{"formula": "TlSO2Cl", "sg": "P21", "xc": "r2SCAN+rVV10", "electron effective mass along the b axis [m_e]": 2.3, "effective mass mn* for electrons 6° away from [10−1] [m_e]": 3.0, "effective mass mn* for electrons 19° away from [101] [m_e]": 10}
{"formula": "PdPbCsF₆", "sg": "Imma, #74", "xc": "r²SCAN", "electron effective mass along the c axis [m_e]": 1.3, "effective mass of electrons along the crystallographic a axis [m_e]": 2.0, "electron effective mass along the b axis [m_e]": 26}
{"formula": "PbRa₂F₆", "sg": "Immm, #71", "xc": "r²SCAN", "effective mass of electrons along the crystallographic a axis [m_e]": 0.63, "electron effective mass along the b axis [m_e]": 0.76, "electron effective mass along the c axis [m_e]": 7.0}
{"formula": "PdAcI", "sg": "R-3m, #166", "xc": "r2SCAN+rVV10", "ab-plane effective electron mass [m_e]": 1.3, "electron effective mass along the c axis [m_e]": 0.71}
{"formula": "Ti₄ZrSr₅O₁₅", "sg": "Cmmm, #65", "xc": "r²SCAN", "electron effective mass along the c axis [m_e]": 0.64, "effective mass of electrons along the crystallographic a axis [m_e]": 1.2, "electron effective mass along the b axis [m_e]": 1.3}
{"formula": "CuGeO3", "sg": "C2/m", "xc": "r2SCAN+rVV10", "electron effective mass along the b axis [m_e]": 1.7, "electron effective mass along a direction 24° from the reciprocal axis c* [m_e]": 5.2, "effective mass mn* for electrons 4° away from [10−1] [m_e]": 36}
{"formula": "C₁₇H₁₃AgClN₃O₄S", "sg": "P-1, #2", "xc": "r2SCAN+rVV10", "electron effective mass along a direction 19° from the reciprocal axis c* [m_e]": 0.64, "me* (17° from [100]) [m_e]": 1.9}
{"formula": "InPbCl₃", "sg": "R-3, #148", "xc": "r2SCAN+rVV10", "ab-plane effective electron mass [m_e]": 3.9, "electron effective mass along the c axis [m_e]": 0.60}
{"formula": "MnNa₂GeF₆", "sg": "R3, #146", "xc": "r2SCAN+U", "ab-plane effective electron mass [m_e]": 0.86, "electron effective mass along the c axis [m_e]": 1.1}
{"formula": "C13H13NO3S", "sg": "P21", "xc": "r2SCAN+rVV10", "effective mass of electrons along the crystallographic a axis [m_e]": 2.6, "electron effective mass along the b axis [m_e]": 21}
{"formula": "Zn₂CuCa₂P₃", "sg": "P6₃/mmc, #194", "xc": "r²SCAN", "ab-plane effective electron mass [m_e]": 0.66, "electron effective mass along the c axis [m_e]": 0.39}
{"formula": "TmCrTeO6", "sg": "P-31c", "xc": "r2SCAN+U", "ab-plane effective electron mass [m_e]": 0.79, "electron effective mass along the c axis [m_e]": 1.0}
{"formula": "TaRb₂Br₄Cl₂", "sg": "C2/m, #12", "xc": "r2SCAN+rVV10", "me* (10° from [100]) [m_e]": 2.7, "electron effective mass along a direction 10° from the reciprocal axis c* [m_e]": 5.2, "electron effective mass along the b axis [m_e]": 7.3}
{"formula": "CrFeMgO₄", "sg": "P4₁22, #91", "xc": "r2SCAN+U", "ab-plane effective electron mass [m_e]": 12, "electron effective mass along the c axis [m_e]": 16}
{"formula": "CaCO3", "sg": "Pnma", "xc": "r²SCAN", "electron effective mass along the b axis [m_e]": 1.2, "effective mass of electrons along the crystallographic a axis [m_e]": 1.3, "electron effective mass along the c axis [m_e]": 1.9}
{"formula": "CuCeLiS₃", "sg": "P2₁/m, #11", "xc": "r²SCAN", "electron effective mass along the b axis [m_e]": 16}
{"formula": "silver phosphate", "sg": "Pmn2₁, #31", "xc": "r²SCAN", "effective mass of electrons along the crystallographic a axis [m_e]": 0.45, "electron effective mass along the b axis [m_e]": 0.48, "electron effective mass along the c axis [m_e]": 0.54}
{"formula": "ZnAgCsCl₄", "sg": "P2₁/m, #11", "xc": "r2SCAN+rVV10", "electron effective mass along the b axis [m_e]": 0.41, "me* (17° from [100]) [m_e]": 0.42, "electron effective mass along a direction 17° from the reciprocal axis c* [m_e]": 0.47}
{"formula": "GaPSe₃S", "sg": "P1, #1", "xc": "r2SCAN+rVV10", "electron effective mass along a direction 13° from the reciprocal axis c* [m_e]": 0.55, "me* (19° from [100]) [m_e]": 0.80, "electron effective mass me* (15° off the b-axis) [m_e]": 0.95}
{"formula": "Fe₂Mg₄LiH₁₃", "sg": "P6₃/mmc, #194", "xc": "r²SCAN", "ab-plane effective electron mass [m_e]": 0.97, "electron effective mass along the c axis [m_e]": 1.3}
{"formula": "RbBaPaS4", "sg": "I4mm", "xc": "r2SCAN+rVV10", "ab-plane effective electron mass [m_e]": 1.8}
{"formula": "Ga₂KRbH₈", "sg": "R-3, #148", "xc": "r²SCAN", "ab-plane effective electron mass [m_e]": 0.72, "electron effective mass along the c axis [m_e]": 0.67}
{"formula": "C16H16O4S", "sg": "P-1", "xc": "r2SCAN+rVV10", "[110]-direction electron mass [m_e]": 16, "effective mass mn* for electrons 21° away from [1−10] [m_e]": 26}
{"formula": "MoKRbS₄", "sg": "P2₁/m, #11", "xc": "r2SCAN+rVV10", "electron effective mass along the b axis [m_e]": 0.87, "electron effective mass along a direction 11° from the reciprocal axis c* [m_e]": 4.2, "me* (11° from [100]) [m_e]": 11}